First-principles data

We ran r2SCAN on orthorhombic Mn3FeIr4 (#47) and found that its unit cell volume is 108.1 Å³ and its number of formula units Z is 1.

When Cu2GeSTe2 (Cm) is calculated with r2SCAN, the unit cell volume (12 atoms) is 285.3 Å³.

We ran r2SCAN+rVV10 on orthorhombic DyCl3 (#63) and found that its unit cell volume (16 atoms) is 375.2 Å³.

We ran r2SCAN on InGa2NAsP (Pm) and found that its unit cell volume (12 atoms) is 232.9 Å³ and its volume per atom is 19.41 Å³.

When orthorhombic BaTiNb4O13 (#63) is calculated with r2SCANh, the unit cell volume is 1007 Å³ and the number of formula units Z is 4.

We ran SevenNet-0 (machine-learned potential) on K2AuAlI6 (P4/mmm) and found that its unit cell volume (Z = 1) is 396.1 Å³ and its volume per atom is 39.61 Å³.

We ran r2SCAN+SOC on rhombohedral GaAl2BP4 (#160) and found that its unit cell volume (hexagonal axes) is 439.2 Å³ and its number of formula units Z is 3.

When Hf4Pt4TlInSb2 (I-4) is calculated with PET-OMat-S (machine-learned potential), the unit cell volume is 521.8 Å³, the number of formula units Z is 2 and the volume per atom is 21.74 Å³.

We ran r2SCAN on tetragonal TaW2Mo2 (#129) and found that its unit cell volume (10 atoms) is 161.5 Å³ and its volume per atom is 16.15 Å³.

When wurtzite LaN (#186) is calculated with r2SCAN, the unit cell volume is 87.68 Å³, the number of atoms in the cell is 4 and the volume per atom is 21.92 Å³.

When rhombohedral CsRb2Au3Te3 (#167) is calculated with r2SCAN+rVV10, the unit cell volume (hexagonal axes) is 1982 Å³ and the number of formula units Z is 6.

When tetragonal Cu2SeS (#122) is calculated with r2SCAN, the unit cell volume (16 atoms) is 298.1 Å³.

We ran r2SCAN on cubic AgMoO3 (#221) and found that its unit cell volume (Z = 1) is 58.75 Å³.

We ran r2SCAN on monoclinic PdTe5 (#10) and found that its unit cell volume (Z = 1) is 177.4 Å³.

We ran PBEsol on orthorhombic SrPbO3 (Pnma) and found that its unit cell volume is 294.6 Å³ and its number of atoms in the cell is 20.

We ran MACE-MPA-0 (machine-learned potential) on Sb2Te2O7 (C2/m) and found that its unit cell volume is 376.8 Å³ and its number of atoms in the cell is 22.

When trigonal Ba3HfZrTiO9 (#156) is calculated with r2SCAN+D3(BJ)-ATM, the unit cell volume (Z = 1) is 208.9 Å³ and the volume per atom is 13.93 Å³.

We ran PET-OMAD-S (machine-learned potential) on Y3Rh2Au3 (P-62m) and found that its unit cell volume is 160.5 Å³, its number of formula units Z is 1 and its volume per atom is 20.06 Å³.

We ran r2SCAN on orthorhombic Nb2Fe (#65) and found that its unit cell volume (12 atoms) is 190.1 Å³.

We ran PET-MAD-S 1.6 (machine-learned potential) on antifluorite Na2Te and found that its unit cell volume is 383.7 Å³, its number of atoms in the cell is 12 and its volume per atom is 31.98 Å³.

When monoclinic Pb3SnSe2S2 (#12) is calculated with HISS, the unit cell volume (16 atoms) is 435.1 Å³.

When tetragonal BaAgAu2Ga (#119) is calculated with PET-OMat-S (machine-learned potential), the unit cell volume is 247.5 Å³ and the number of formula units Z is 2.

When trigonal W3NbSi2C6 (#156) is calculated with r2SCAN, the unit cell volume is 146.2 Å³ and the number of formula units Z is 1.

We ran PBEsol on Sn4BiAs2 (P1) and found that its unit cell volume is 418.2 Å³, its number of formula units Z is 2 and its volume per atom is 29.87 Å³.